DFT results

| Crystal | Space group | System | measured | Functional | Remark | Result |
|---|---|---|---|---|---|---|
| TiCu | P21/m | on the lattice of TiPt | - | DFT-PBEsol | - | electronic density of states near the Fermi level (within about 0.2 eV) 1.204 states/eV per atom; ⟨vF⟩ 2.574 10⁵ m/s; spin polarisation in the vicinity of the Fermi level 5.60 %; maximum site-projected spin moment 0.215 μB |
| FeGa2Si | P63/mmc | -2.4% biaxial strain in the (0001) plane | - | DFT-HSE06 | - | electronic density of states near the Fermi level (within about 0.2 eV) 0.278 states/eV per atom; strain energy Es 20.66 meV atom⁻¹; mean in-plane normal stress in the tension-positive convention -11.01 GPa |
| tetragonal As2 B1 Ga1 Si4 | No. 82 | on the lattice of GaBSi4P2 | - | DFT-PBEsol | - | electronic density of states near the Fermi level (within about 0.2 eV) 0.054 states/eV per atom |
| tetragonal Pd4 Pt4 Zn1 | No. 139 | - | - | DFT-r2SCAN | - | electronic density of states near the Fermi level (within about 0.2 eV) 1.091 states/eV per atom |
| B19 NbPt | - | +1.5% shear strain between [001] and [100] | - | DFT-PBEsol | - | electronic density of states near the Fermi level (within about 0.2 eV) 0.835 states/eV per atom; ⟨vF⟩ 4.105 10⁵ m/s; strain energy Es 1.328 meV atom⁻¹; τ 1.773 GPa |
| CaMgLaAg | P4mm | (110) surface, 5.3 Å film | - | HISS+SOC | - | electronic density of states near the Fermi level (within about 0.2 eV) 0.622 states/eV per atom |
| delta-Al3Ni2 | No. 164 | -2% uniaxial strain along [11-20] | - | DFT-HSE06 | - | electronic density of states near the Fermi level (within about 0.2 eV) 0.204 states/eV per atom; strain energy Es 3.693 meV atom⁻¹; axial stress under uniaxial loading (tensile positive) -4.496 GPa |
| orthorhombic Hf3 Mn4 Nb1 | No. 47 | - | - | DFT-r2SCAN | - | electronic density of states near the Fermi level (within about 0.2 eV) 1.018 states/eV per atom |
| cubic carbon dioxide (CO2) | No. 225 | - | - | rev-vdW-DF2 | - | electronic density of states near the Fermi level (within about 0.2 eV) 0.713 states/eV per atom; ⟨vF⟩ 3.875 10⁵ m/s; energy relative to the Pa-3 phase 3443 meV atom⁻¹ |
| TaV2Si6 | C222 | - | - | DFT (LDA) | - | electronic density of states near the Fermi level (within about 0.2 eV) 0.484 states/eV per atom |
| cubic vanadium(IV) oxide (VO2) | No. 225 | - | - | optB86b-vdW | - | electronic density of states near the Fermi level (within about 0.2 eV) 0.675 states/eV per atom; ⟨vF⟩ 1.432 10⁵ m/s; spin polarisation in the vicinity of the Fermi level 100 %; maximum site-projected spin moment 1.105 μB |
| orthorhombic titanium monosilicide (TiSi) | No. 63 | - | - | AM05 | - | electronic density of states near the Fermi level (within about 0.2 eV) 0.381 states/eV per atom; ⟨vF⟩ 3.355 10⁵ m/s |
| hexagonal Al1 Cu1 | No. 191 | - | - | optB86b-vdW | - | electronic density of states near the Fermi level (within about 0.2 eV) 0.289 states/eV per atom |
| hexagonal Er1 K1 Po2 | No. 194 | - | - | DFT-PBEsol | doubtful | electronic density of states near the Fermi level (within about 0.2 eV) 1.927 states/eV per atom |
| ordered GeS1.5Te0.5 | - | 2D slab, -0.8% biaxial strain in its plane | - | DFT-PBEsol | - | electronic density of states near the Fermi level (within about 0.2 eV) 0.271 states/eV per atom; average in-plane stress (tensile positive) -0.883 N/m |
| CoPt | P-3m1 | +0.5% biaxial strain in the (0001) plane | unstrained CoPt (CuAuI type, P4/mmm): ordered moment 1.6 μB (for Co, atomically ordered) | LAK | - | electronic density of states near the Fermi level (within about 0.2 eV) 0.688 states/eV per atom; ⟨vF⟩ 4.728 10⁵ m/s; spin polarisation in the vicinity of the Fermi level -48.32 %; maximum site-projected spin moment 2.154 μB; strain energy Es 0.856 meV atom⁻¹; mean in-plane normal stress in the tension-positive convention 1.852 GPa |